First-principles data

Within r2SCAN with spin–orbit coupling, p-type carriers in CaBi$_{2}$PdO$_{6}$ (R3, rhombohedral) (remark: The undoped crystal's own electrons and holes change the coefficient by 10 μV/K or more up to 10¹⁸ per cm³ at 900 K, and the second set's often at heavier doping and lower temperature too. Those values hang on the gap, and on giving electrons and holes the same relaxation time. r2SCAN usually makes a gap too narrow. HSE06 gives these bands a gap of 2.23 eV) is found to have a maximum PF/τ at 300 K of 7.1 ×10¹⁰ W/(m K² s), a maximum PF/τ at 600 K of 15 ×10¹⁰ W/(m K² s) and a maximum PF/τ at 900 K of 19 ×10¹⁰ W/(m K² s).
FeSi-type cobalt monosilicide (+2.4% uniaxial strain along [110], other dimensions held) was studied in GFN1-xTB (tight binding), where its energy relative to the unstrained structure equals 5.652 meV per atom and its uniaxial tensile stress (negative in compression) equals 6.307 GPa.
LaScCu2Ge2 (No. 164) was studied in r2SCAN, where its bulk modulus equals 96 GPa.
RbLiReCl$_{6}$ (P$\bar{3}$1c, trigonal) was studied in r2SCAN+rVV10, where its splitting between the top valence band and the next same-spin band equals 0.00 eV.
Within r2SCAN+rVV10, GaO(NO$_{3}$) (Pca2$_{1}$, orthorhombic) is found to have a mean atomic volume of 11.5 A^3/atom.
K2Cu2Te5 (Cmcm) was studied in r2SCAN+rVV10, where its G equals 16.9 GPa, its elastic modulus (E) equals 42.3 GPa, its Poisson's ratio (μ) equals 0.25, its ρ equals 5.37 g/cm3, its inverse volume compressibility equals 27.9 GPa and its universal anisotropy index A^U equals 0.17.
Ba$_{3}$Ir$_{2}$Zn (P2$_{1}$/c, monoclinic) was studied in r2SCAN, where its Drude plasma energy ħΩ_p equals 1.36 eV, its RMS Fermi velocity equals 2.33 ×10⁵ m/s, its ρ$_{0}$ × λ equals 69.7 ×10⁻¹⁶ Ω m², its minimum plasma frequency equals 0.95 eV, its largest principal value of ω$_{p}$ equals 1.85 eV and its resistivity scaling figure of merit ρλ for the best axis equals 39.1 ×10⁻¹⁶ Ω m².
Li2YCl5 (Cmcm) was studied in r2SCAN+rVV10, where its mean atomic volume equals 24.8 A^3/atom.